First-principles data

Ca3ZnCoO6 in R-3c
functional: r2SCAN+U
unit-cell volume (hexagonal axes): 748.4 Å³
number of formula units Z: 6
volume per atom: 11.34 Å³

trigonal Sc2Ge2Te5 in P-3m1
functional: rev-vdW-DF2
unit-cell volume (9 atoms): 256.7 Å³

tetragonal Mg2CdZn2Te5 in I-4m2
functional: DFT-LDA
unit-cell volume: 615.3 Å³
number of atoms in the cell: 20

4H-SnS2 in P63mc
functional: HSE06+D3
unit-cell volume: 140.3 Å³
number of formula units Z: 2

orthorhombic K2CuF4 in Cmce
functional: GGA-PBE
unit-cell volume: 461.7 Å³
number of formula units Z: 4
volume per atom: 16.49 Å³

tetragonal Li4BaN2 in I4_1/amd
functional: r²SCAN
unit-cell volume (28 atoms): 414.4 Å³
volume per atom: 14.80 Å³

cubic Nb4CN3 in Pm-3m
functional: r²SCAN
unit-cell volume: 86.85 Å³
number of formula units Z: 1

orthorhombic Mg4HgSeTe4 in Imm2
functional: PET-OMAD-S (machine-learned potential)
unit-cell volume (20 atoms): 643.8 Å³
volume per atom: 32.19 Å³

cubic TiCoCuIn in F-43m
functional: OFR2
unit-cell volume: 224.6 Å³
number of formula units Z: 4

orthorhombic Ca2CuIn in Cmcm
functional: r²SCAN
unit-cell volume: 426.7 Å³
number of formula units Z: 4

antiperovskite Ni3InN
functional: r²SCAN
unit-cell volume: 56.50 Å³
number of formula units Z: 1
volume per atom: 11.30 Å³

LaAuBi in P63/mmc
functional: GGA-PBE
unit-cell volume (6 atoms): 170.0 Å³

rhombohedral SrPbTe2 in R-3m
functional: CHGNet 0.3.0 (machine-learned potential)
unit-cell volume (hexagonal axes): 441.1 Å³
number of formula units Z: 3
volume per atom: 36.76 Å³

WOF4 in Pca21
functional: r²SCAN
unit-cell volume (48 atoms): 802.1 Å³

L12 ScGa3 in Pm-3m
functional: DFT-LDA
unit-cell volume (4 atoms): 64.23 Å³

LiNi5Sn3 in Cmcm
functional: r²SCAN
unit-cell volume: 495.0 Å³
number of atoms in the cell: 36
volume per atom: 13.75 Å³

CuPt-ordered In0.5Al0.5P in R3m
functional: GGA-PBEsol
unit-cell volume (hexagonal axes): 273.2 Å³
number of atoms in the cell: 12

orthorhombic PdNiSi2 in Pmc2_1
functional: GGA-PBE
unit-cell volume: 109.0 Å³
number of atoms in the cell: 8

tetragonal SrPbHf2O6 in I-42m
functional: SevenNet-l3i5 (machine-learned potential)
unit-cell volume: 281.0 Å³
number of atoms in the cell: 20

orthorhombic BaCu2HfS4 in I222
functional: GGA-PBEsol
unit-cell volume (Z = 2): 363.0 Å³

Ca3SnO4 in P21/m
functional: r²SCAN
unit-cell volume: 259.7 Å³
number of formula units Z: 2
volume per atom: 16.23 Å³

rhombohedral HfGeO4 in R-3m
functional: CHGNet 0.3.0 (machine-learned potential)
unit-cell volume (hexagonal axes, Z = 3): 183.6 Å³

tetragonal ordered Cd0.2Hg0.8Se in I-4m2
functional: GGA-PBE
unit-cell volume: 611.6 Å³
number of atoms in the cell: 20

LiScInAl in Pmmm
functional: GGA-PBEsol
unit-cell volume: 75.70 Å³
number of atoms in the cell: 4